{"formula": "LaNiO2", "sg": "P4/mmm", "xc": "DFT (r2SCAN)", "conventional cell volume [Å³]": 52.56, "number of atoms in the cell": 4, "volume per atom [Å³]": 13.14}